Simulation summary

With DFT (r2SCAN), we obtain for monoclinic NaCuH$_2$Se$_2$ (C2) (remark: doubtful: it relaxed to a cell whose proportions differ from the given one's by over 8%) a unit cell volume of 257.7 Å³ and a number of atoms in the cell of 12.

Calculations on Li2TaSbO6 (R-3) with revTPSS yield a unit cell volume (hexagonal axes, Z = 3) of 318.8 Å³ and a volume per atom of 10.63 Å³.

Calculations on tetragonal KAg$_4$Te$_3$ (P4/mmm) with DFT (r2SCAN) yield a unit cell volume of 221.8 Å³, a number of formula units Z of 1 and a volume per atom of 27.73 Å³.

With r2SCAN+rVV10, we obtain for InGe2As (Pmn21) a unit cell volume of 202.6 Å³, a number of formula units Z of 2 and a volume per atom of 25.33 Å³.

Calculations on trigonal Ta$_2$WSnS$_8$ (P3m1) with r2SCAN+rVV10 yield a unit cell volume of 239.3 Å³ and a number of formula units Z of 1.

Calculations on tetragonal LaSbTe (P4/nmm) with DFT-PBE yield a unit cell volume (Z = 2) of 189.1 Å³.

Calculations on Ca2Fe5O10 (C2/m) with r2SCAN+U+rVV10 yield a unit cell volume of 419.2 Å³ and a number of formula units Z of 2.

With DFT (r2SCAN), we obtain for La2Cd (I4/mmm) a unit cell volume (Z = 2) of 198.5 Å³.

With vdW-DF2, we obtain for rhombohedral Sn$_2$GeSe$_6$ (R$\bar{3}$) a unit cell volume (hexagonal axes) of 771.2 Å³, a number of atoms in the cell of 27 and a volume per atom of 28.56 Å³.

With PBE+U, we obtain for delafossite LaCuO$_2$ a unit cell volume (hexagonal axes) of 223.6 Å³, a number of formula units Z of 3 and a volume per atom of 18.63 Å³.

Calculations on cubic CsGeI3 (Pm-3m) with vdW-DF yield a unit cell volume (5 atoms) of 230.8 Å³.

Calculations on MgSc2SiO6 (R3) with DFT (LDA) yield a unit cell volume (hexagonal axes) of 290.3 Å³ and a number of formula units Z of 3.